DFT results

* MgGeF6 (Fm-3m): r²SCAN hull distance 14 meV/atom, atomisation energy per atom 4.48 eV per atom, crystallographic density D_x 3.28 g/cm3
* Ba5PtSe4 (I4/mmm): r2SCAN+rVV10 298 K rms displacement ⟨u_c²⟩^(1/2) of barium atoms 0.106 Å, Ba RMS displacement ⊥ c at 298 K 0.106 Å, 298 K rms displacement ⟨u_c²⟩^(1/2) of platinum atoms 0.115 Å, Pt RMS displacement ⊥ c at 298 K 0.138 Å, 298 K rms displacement ⟨u_c²⟩^(1/2) of selenium atoms 0.107 Å, Se RMS displacement ⊥ c at 298 K 0.104 Å